DFT results

| Compound | Space group | System | Functional | Remark | Result |
|---|---|---|---|---|---|
| CuC2N3 | Cmcm | point defect H(i), in the growth that favours it most | r2SCAN+rVV10 with HSE06 band edges | - | formation energy at the VBM for charge state +1 0.26 eV; formation energy at the VBM for charge state 0 1.24 eV; formation energy at the VBM for charge state -1 3.10 eV |
| TaSb | P4/nmm | - | r2SCAN+rVV10 | - | volume-specific absorption cross-section σ_abs/V of a small sphere in H₂O (400–700 nm) 11 μm²/μm³; volume-specific absorption cross-section σ_abs/V of a small sphere in H₂O (700–1350 nm) 4.5 μm²/μm³ |
| Mg3Pd6Ag2Au | C2/m | -0.8% biaxial strain in the (001) plane | SevenNet-l3i5 (machine-learned potential) | - | total energy per atom referenced to zero strain 1.475 meV atom⁻¹; avg. in-plane stress (+ = tension) -1.853 GPa |
| alpha-MnSe | Fm-3m | - | DFT-r2SCAN | - | average atomic basin volume of manganese from Bader analysis 12.3 Å3; average atomic basin volume of selenium from Bader analysis 27.5 Å3 |
| (010)-oriented ZnNa2S2 surface | Ibam | terminated by Na over S | DFT-r2SCAN | - | surface energy per unit area 0.33 J/m^2 |
| Nb3ZrC4 | R-3m | - | DFT-r2SCAN | - | Zr 4d orbital occupancy per atom 2.8; Nb 4d orbital occupancy per atom 3.8; C 2p orbital occupancy per atom 3.3; occupied C 2p band center relative to the Fermi level -4.12 eV |
| CsCaAlF6 | Imma | - | DFT-HSE06 | - | computed VBM–CBM gap 9.14 eV |
| double perovskite RuYSr2O6 | - | point defect V(O)⁰, site 4e at 0.34 0.23 0.04, O-rich | DFT-r2SCAN | - | unrelaxed formation energy E_f 4.91 eV |
| (110)-oriented CeHSe surface | I41md | - | DFT-r2SCAN | - | surface energy per unit area 0.93 J/m^2 |
| AlInCu2Se4 | I-42m | point defect Co(Cu) | r2SCAN with HSE06 band edges | further charges may be stable | transition level ε(0/+1) measured from the VBM 0.95 eV; transition level ε(0/+1) measured down from the CBM 0.23 eV |
| sulvanite VCu3S4 | - | point defect Vac(V)⁰, V-rich | DFT-r2SCAN | - | unrelaxed formation energy E_f 6.56 eV; change in net magnetisation 1 μ_B |
| SrTiO3 | Imma | La on Sr's site | DFT-HSE06 | By its imaginary polar vibration the perfect crystal would distort at 0 K, and these numbers are for the undistorted form | transition level ε(0/+1) measured from the VBM 3.38 eV; transition level ε(0/+1) measured down from the CBM 0.00 eV |
| Co2P2O7 | C2/m | spins 120° spiral | DFT-HSE06 | - | magnetic moment 0.00 Bohr magnetons per atom |
| Ni2Cd2PbO6 | C2/m | - | DFT-HSE06 | - | computed direct gap Eg^dir 1.58 eV; computed Eg (with SOC) 1.59 eV |
| rhombohedral perovskite AlBiO3 | - | +2.4% biaxial strain in the (11-20) plane | DFT-PBEsol | - | lowest zone-center optical phonon frequency (negative if imaginary) 72.01 1/cm; ε∞ (isotropic average) 5.993; mean long-wavelength refractive index 2.448 |
| Co4Sr6O13 | C2/m | - | r2SCAN+U | - | G 57.0 GPa; Young's modulus E 147 GPa; Poisson's ratio 0.29; mass per unit volume 5.36 g/cc; hydrostatic bulk modulus 119 GPa; universal anisotropy index A^U 0.83 |